Simulation summary

monoclinic Al$_{3}$S$_{4}$SbSe$_{2}$ (Cm) by DFT (PBEsol) → unit cell volume 509.2 Å³, number of atoms in the cell 20
RbMgMnSb2 (P4222) by r2SCAN meta-GGA → unit cell volume (Z = 4) 633.2 Å³
cubic CuLaPdY (F$\bar{4}$3m) by PET-OMat-S (machine-learned potential) → unit cell volume 369.9 Å³, number of formula units Z 4, volume per atom 23.12 Å³
monoclinic MnO$_{4}$Ti (P2$_{1}$/c) by r2SCAN meta-GGA → unit cell volume 118.0 Å³, number of atoms in the cell 12
TaSi (Cmcm) by DFT-LDA → unit cell volume 117.6 Å³, number of formula units Z 4
hexagonal GaNa$_{3}$P$_{4}$Sr$_{3}$ (P6$_{3}$mc) by r2SCAN meta-GGA → unit cell volume (22 atoms) 561.9 Å³, volume per atom 25.54 Å³
AuAg8 (I4/mmm) by PET-OMAD-S (machine-learned potential) → unit cell volume (Z = 2) 299.3 Å³, volume per atom 16.63 Å³
MAX-phase CGeV$_{2}$ by SOGGA11 → unit cell volume 99.39 Å³, number of formula units Z 2
Ca2CuO2Cl2 (I4/mmm) by r2SCAN+U → unit cell volume 225.5 Å³, number of atoms in the cell 14
tetragonal BaIn$_{3}$Mg (I$\bar{4}$m2) by HSE06 hybrid DFT → unit cell volume (10 atoms) 296.0 Å³
tetragonal NSiTi (I$\bar{4}$m2) by PET-OMAD-S (machine-learned potential) → unit cell volume (Z = 4) 131.9 Å³
Zr6CO2 (P-31m) by r2SCAN meta-GGA → unit cell volume 146.2 Å³, number of atoms in the cell 9, volume per atom 16.25 Å³
Sr3CaSn2O8 (Amm2) by rigid-ion Morse (force field) → unit cell volume 411.7 Å³, number of formula units Z 2
orthorhombic AgAlTa (Imma) by r2SCAN meta-GGA → unit cell volume 195.1 Å³, number of atoms in the cell 12, volume per atom 16.26 Å³
orthorhombic ClO$_{4}$ReSr (Pmn2$_{1}$) by r2SCAN meta-GGA → unit cell volume (14 atoms) 233.8 Å³
trigonal IrLi$_{2}$ (P$\bar{3}$m1) by r2SCAN meta-GGA → unit cell volume 43.44 Å³, number of formula units Z 1
CaCuIn2 (Cmcm) by r2SCAN meta-GGA → unit cell volume (16 atoms) 353.9 Å³
trigonal CdMgSe$_{2}$ (P3m1) by DFT (PBEsol) → unit cell volume (4 atoms) 110.3 Å³
monoclinic Si$_{4}$TaZr (P2) by MACE-MPA-0 (machine-learned potential) → unit cell volume (Z = 3) 275.1 Å³, volume per atom 15.28 Å³
ZrNb2CN2 (Imm2) by r2SCAN meta-GGA → unit cell volume (12 atoms) 137.0 Å³
tetragonal AgV (P4/nmm) by PET-OMat-S (machine-learned potential) → unit cell volume 62.17 Å³, number of formula units Z 2
orthorhombic Fe$_{6}$Li$_{17}$N$_{12}$ (I222) by r2SCAN meta-GGA → unit cell volume (Z = 2) 651.7 Å³
CsCl-type OsZr by r2SCAN meta-GGA → unit cell volume 35.06 Å³, number of atoms in the cell 2, volume per atom 17.53 Å³
La2GeH2 (I4/mmm) by r2SCAN meta-GGA → unit cell volume 192.2 Å³, number of atoms in the cell 10
monoclinic Bi$_{4}$SSe$_{5}$ (Cm) by r2SCAN+D3(BJ) → unit cell volume 571.3 Å³, number of atoms in the cell 20, volume per atom 28.56 Å³
orthorhombic HfS$_{4}$Zr (Pmmn) by DFT (PBEsol) → unit cell volume (12 atoms) 238.0 Å³, volume per atom 19.84 Å³
monoclinic Al$_{3}$O$_{6}$Sc (Cm) by CHGNet 0.3.0+D3(BJ) (machine-learned potential) → unit cell volume (Z = 2) 193.5 Å³
monoclinic AlPS$_{2}$Te$_{2}$ (C2) by PET-OMAD-S+D3(BJ) (machine-learned potential) → unit cell volume (12 atoms) 314.3 Å³
CdZnGeO4 (Pmc21) by MACE-MPA-0 (machine-learned potential) → unit cell volume (Z = 2) 156.2 Å³, volume per atom 11.16 Å³
triclinic Br$_{5}$ClIn$_{2}$ (P1) by HSE06+D3 → unit cell volume 254.9 Å³, number of formula units Z 1
BaPbO3 (Imma) by MS2 → unit cell volume 318.0 Å³, number of atoms in the cell 20
orthorhombic Ir$_{5}$Nb$_{3}$ (Fmm2) by r2SCAN meta-GGA → unit cell volume 492.5 Å³, number of atoms in the cell 32